Simulation summary

PBEsol gives monoclinic La4PdRh3 (space group #8) a volume of the conventional unit cell of 369.1 Å³ and a number of formula units Z of 2. r²SCAN+rVV10 predicts that triclinic TlAg2SnCl8 (space group #2) has a volume of the conventional unit cell of 309.8 Å³ and a number of atoms in the cell of 12. PBEsol gives tetragonal Ca8Y (space group #139) a volume of the conventional unit cell of 707.9 Å³, a number of atoms in the cell of 18 and a volume per atom of 39.33 Å³. r²SCAN+rVV10 predicts that Hf2VTe6 (space group C2/m) has a volume of the conventional unit cell of 538.4 Å³, a number of formula units Z of 2 and a volume per atom of 29.91 Å³. r2SCAN gives monoclinic ThCN (space group #12) a volume of the conventional unit cell (Z = 4) of 204.6 Å³. PBE+D3 gives rock salt indium monoselenide a volume of the conventional unit cell (8 atoms) of 200.9 Å³. PBEsol predicts that hexagonal silicon carbide (space group #187) has a volume of the conventional unit cell (Z = 1) of 17.86 Å³. BEEF-vdW gives monoclinic Bi4SSeTe4 (space group #6) a volume of the conventional unit cell (10 atoms) of 348.7 Å³. r2SCAN predicts that monoclinic KPr(SeO4)2 (space group #14) has a volume of the conventional unit cell of 720.5 Å³ and a number of formula units Z of 4. PET-MAD-S 1.6 (machine-learned potential) gives monoclinic TiMoGeSi3 (space group #5) a volume of the conventional unit cell of 167.0 Å³, a number of formula units Z of 2 and a volume per atom of 13.92 Å³. PBEsol predicts that hexagonal MoRu2Co (space group #187) has a volume of the conventional unit cell of 52.75 Å³ and a number of atoms in the cell of 4. r²SCAN+rVV10 predicts that NaSr3GaAs2Te2 (space group P21/c) has a volume of the conventional unit cell (Z = 4) of 1089 Å³ and a volume per atom of 30.25 Å³. r²SCAN+rVV10 gives rhombohedral K2AgRuBr6 (space group #166) a volume of the conventional unit cell (hexagonal axes, 60 atoms) of 1763 Å³ and a volume per atom of 29.39 Å³. rev-vdW-DF2 gives orthorhombic zirconium pentatelluride (space group #63) a volume of the conventional unit cell (24 atoms) of 805.0 Å³. r2SCAN predicts that rhombohedral Li4Tb3BiSe8 (space group #166) has a volume of the conventional unit cell (hexagonal axes) of 1134 Å³, a number of atoms in the cell of 48 and a volume per atom of 23.62 Å³. r2SCAN gives rhombohedral Ta2BTe2 (space group #166) a volume of the conventional unit cell (hexagonal axes, Z = 3) of 319.3 Å³ and a volume per atom of 21.29 Å³.